Computed values

Formula	Symmetry	Functional	Result
Fe2VGa	Fm-3m	r2SCAN	unit-cell volume 194.6 Å³; number of formula units Z 4
Ta2CN	P6_3/mmc	r2SCAN	unit-cell volume 87.36 Å³; number of formula units Z 2
ZrZn2In	P4/mmm	r2SCAN	unit-cell volume (Z = 1) 72.40 Å³
VWC2	Pmm2	r2SCAN	unit-cell volume 39.55 Å³; number of atoms in the cell 4